Calculated properties

Ag2CdSiSe2Te2 [C2, #5] by PBEsol+D3 (remark: doubtful: it includes the strain energy of another functional's geometry) => E_f -0.2 eV/atom
Ta2MoSi [P42/mmc, #131] by HSE (remark: doubtful: it includes the strain energy of another functional's geometry) => E_f -0.4 eV/atom
Ta6Mo3Ir [P21/m, #11] by r²SCAN => E_f -0.3 eV/atom
MnV2Br6 [C2/m, #12] by r²SCAN+U+rVV10 => E_f -1.2 eV/atom
TbScGe [I4/mmm] by r²SCAN => E_f -0.8 eV/atom
vanadium oxydifluoride [P1, #1] by r²SCAN+U => E_f -2.9 eV/atom
ZnBe3Se4 [P-43m, #215] by HSE => E_f -0.9 eV/atom
Cd5S3Te2 [I-4m2, #119] by HSE => E_f -0.7 eV/atom
Co2Sb3As [P21, #4] by r²SCAN+rVV10 => E_f -0.2 eV/atom
WMo2Se2Te4 [P3m1, #156] by r²SCAN+rVV10 => E_f -0.4 eV/atom
BiAlO3 [R-3, #148] by GGA-PBEsol => E_f -2.2 eV/atom
Li2Ti4O9 [P-3c1, #165] by HSE => E_f -3.0 eV/atom
SrLaPdIn [F-43m, #216] by r²SCAN+SOC => E_f -0.5 eV/atom
Ag16Cd8PdSi7O32 [P1, #1] by r²SCAN => E_f -1.3 eV/atom
HfCuCd [P4/nmm, #129] by r²SCAN => E_f 0.2 eV/atom
Mg3HfTi2Ir3Ga3 [Imm2, #44] by GGA-PBEsol => E_f -0.6 eV/atom
SmPd2Ge [Pnma, #62] by r²SCAN => E_f -0.9 eV/atom
SrP [P63/mmc, #194], started as NiAs type by PET-OMAD-S (machine-learned potential) => E_f -0.6 eV/atom
Co5Ni2Rh [Pmmn] by r²SCAN => E_f 0.0 eV/atom
Ti2MnCo9 [R3m] by r²SCAN => E_f 0.0 eV/atom
C32H34 [P-1, #2] by r²SCAN+rVV10 => E_f 0.0 eV/atom
Mg7Sn [P-6m2, #187] by r²SCAN => E_f 0.0 eV/atom
Cu2AuVSe4 [P31, #144] by r²SCAN => E_f -0.5 eV/atom
Ag2Te [P4212] by r²SCAN+rVV10 => E_f 0.0 eV/atom [measured: Ag2Te (P21/c): formation enthalpy -36 kJ/mol (298.15 K)]